| compound | space group | system | functional | remark | result |
|---|---|---|---|---|---|
| Cs2AmTe3O12 | R-3m | - | HSE | - | calculated energy band gap 3.22 eV |
| L12 Fe<sub>3</sub>Ni | - | (100) facet | r²SCAN | - | γ<sub>surf</sub> 2.42 J m⁻² |
| Ti<sub>4</sub>CdSiC<sub>2</sub> | P-6m2 | - | AM05 | - | density of electronic states g(E) within roughly 0.2 eV on either side of the Fermi level 0.458 states/eV per atom |
| SrPd2Al2 | P4/nmm | - | r²SCAN | - | C11 124 GPa; C12 59.4 GPa; C13 74.7 GPa; C33 107 GPa; C44 32.7 GPa; C66 14.5 GPa |
| Cu<sub>3</sub>MgFe<sub>2</sub>O<sub>8</sub> | C2/m | temperature: 300, grain: 20, mass of: Mg, mass: 300.0 | Boltzmann equation in r2SCAN+U, with Mg's mass set to 300 | - | mean relative phonon linewidth at 300 K (BTE, r2SCAN+U, one element's mass changed) 1.26 %; coherence fraction κ<sub>C</sub>/κ<sub>L</sub> at 300 K (r2SCAN+U, BTE, one element's mass changed) 2.88 %; ratio of four-phonon to total scattering for heat-transporting modes at T = 300 K in an r2SCAN+U BTE calculation with the mass of one atomic species altered 3.4 %; mean free path Λ<sub>50</sub> at which the normalised cumulative κ<sub>lat</sub> reaches 0.5 (r²SCAN+U BTE, one element's mass modified, T = 300 K) 97.9 nm |
| Hf2FePt | P4/mmm | - | r²SCAN | - | average Hf Bader charge 1.49 e; average Fe Bader charge -1.16 e; average Pt Bader charge -1.81 e |
| NbP | I4<sub>1</sub>md | electron transport | r2SCAN with spin–orbit coupling | The undoped crystal's own electrons and holes change the coefficient by 10 μV/K or more up to 10²⁰ per cm³ at 300 K, up to 10²¹ at 600 K and up to 10²¹ at 900 K, and the second set's often at heavier doping and lower temperature too. Those values hang on the overlap, and on giving electrons and holes the same relaxation time. r2SCAN can close a real gap. HSE06 gives these bands no gap | Seebeck coefficient at 600 K and a carrier concentration of 1e+18 cm⁻³ -14 μV K⁻¹; Seebeck coefficient at 600 K and a carrier concentration of 1e+19 cm⁻³ -17 μV K⁻¹; Seebeck coefficient at 600 K and a carrier concentration of 1e+20 cm⁻³ -42 μV K⁻¹; Seebeck coefficient at 600 K and a carrier concentration of 1e+21 cm⁻³ -79 μV K⁻¹ |
| Y<sub>2</sub>CoRuSi<sub>2</sub> | P-4m2 | - | r²SCAN | - | magnetic moment per atom 0.01 μB per atom |
| Sr2HgO3 | I4/mmm | - | HSE | doubtful: two programs disagree under PBEsol | calculated smallest direct gap 2.375 eV |
| Sc2HfN | P3m1 | (10-17) surface | r²SCAN | - | γ<sub>surf</sub> 1.59 J m⁻² |
| I4/mmm RbAgO (100)/R3m MoS<sub>2</sub> (0001) stack | - | - | r2SCAN+rVV10 | - | ideal work of separation (W<sub>sep</sub>) 0.17 J m⁻²; minimum interfacial distance 3.38 Å; interface dipole Δ -1.58 eV |
| V<sub>2</sub>CoB<sub>2</sub> | P4/mbm | - | r²SCAN | - | 450 nm reflectance 52 %; 550 nm reflectance 52 %; 633 nm reflectance 55 %; 650 nm reflectance 56 % |
| triclinic Ag<sub>2</sub>Mo<sub>2</sub>O<sub>7</sub> | - | Ag<sub>i</sub> defect | r2SCAN with HSE06 band edges | further charges may be stable | 0–0 transition energy for hole capture starting from charge state 0 2.60 eV; reorganization energy for hole capture by the q = 0 defect 0.52 eV; average vibrational quantum for hole capture by a center of charge 0 69 meV; classical hole capture barrier (q = 0) 2.06 eV; PL band maximum ħω_max for radiative capture of a VBM hole in charge state 0 2.08 eV; emission FWHM at 300 K for hole capture in charge state 0 0.48 eV |
| PrNbRu2 | P4/mmm | - | r²SCAN | - | calculated density 9.67 g/cm3; density of states at the Fermi level 0.70 per eV per atom |
| B19 TiPt | Pmma | (100) surface, ending in TiPt over TiPt | r²SCAN | - | mean in-plane tensile surface stress 2.1 N/m |
| LaMgIn<sub>5</sub> | P4/mmm | - | r²SCAN | - | lanthanum 5d occupation number per atom 2.4; centroid of the occupied La 5d PDOS (E<sub>F</sub> = 0) -2.42 eV; lanthanum 4f occupation number per atom 0.2; centroid of the occupied La 4f PDOS (E<sub>F</sub> = 0) -1.12 eV; indium 5s occupation number per atom 1.3; centroid of the occupied In 5s PDOS (E<sub>F</sub> = 0) -5.26 eV |